Calculated properties

TlCrO4Br (C2/m) by DFT-r2SCAN => occupation n_6s per Tl atom 0.8, barycentre of the filled part of the Tl 6s band referenced to the valence band edge E$_{v}$ -5.85 eV, occupation n_6p per Tl atom 0.7, barycentre of the filled part of the Tl 6p band referenced to the valence band edge E$_{v}$ -3.41 eV, occupation n_3d per Cr atom 3.9, barycentre of the filled part of the Cr 3d band referenced to the valence band edge E$_{v}$ -3.90 eV
Au$_{3}$CuNi$_{2}$Pt$_{6}$Co$_{4}$ (P1, no. 1) by PBEsol+DMFT => largest paramagnetic-state d-shell local moment at long times 1.657 Bohr magnetons, max. instantaneous d moment 1.897 Bohr magnetons
RhNi$_{4}$Mn (C2/m, no. 12) by r²SCAN + SOC => spin part of the magnetisation 1.21 T
KH2PO4 (Fdd2) by r²SCAN + SOC => spin-orbit-induced spin splitting in the valence band 12 meV, linear-in-k valence-band spin-splitting parameter 0.07 eV Å, conduction band spin-splitting energy 0.00 meV
InSiS3 (P-31m), -1% biaxial strain in the (0001) plane by PET-MAD-S 1.6+D3(BJ) (machine-learned potential) => volume 21.3 Å3/atom
Sr2Pt3O8 (R-3m) by DFT-r2SCAN => phonon free energy at 50 K 67 meV atom⁻¹, phonon free energy at 100 K 66 meV atom⁻¹, phonon free energy at 200 K 56 meV atom⁻¹, phonon free energy at 298 K 40 meV atom⁻¹, phonon free energy at 600 K -46 meV atom⁻¹, phonon free energy at 1000 K -215 meV atom⁻¹
LuB$_{3}$O$_{6}$ (Pca2$_{1}$, no. 29) by DFT-r2SCAN => net magnetic moment μ 0.00 Bohr magnetons per atom
chalcopyrite BeSiAs$_{2}$, point defect Be$_\text{Si}$ by r²SCAN with HSE06 band edges (remark: further charges may be stable) => (1-/0) defect level above the top of the valence band 0.23 eV, (1-/0) defect level below the bottom of the conduction band 1.43 eV, (2-/1-) defect level above the top of the valence band 0.52 eV, (2-/1-) defect level below the bottom of the conduction band 1.14 eV
K2Fe(TeO4)2·2H2O (P-1) by r²SCAN+U => Fe-projected spin moment magnitude from a calculation with spin-orbit coupling 3.49 Bohr magnetons
HgZn$_{2}$O$_{3}$ (C2/m, no. 12) by optB88-vdW => calculated band-gap energy 0.00 eV
crystalline IrNi on amorphous HfSiO4 with 7 O/nm² between them by r²SCAN with HSE06 band edges (remark: a learned potential made the glass; doubtful) => hole Schottky barrier 2.534 eV
Sn$_{5}$Ba$_{3}$ (Cmcm, no. 63), point defect V$_\text{Ba}^{0}$, site 8e at 0.29 0 0, Ba-rich by DFT-r2SCAN => formation energy of the unrelaxed defect 2.96 eV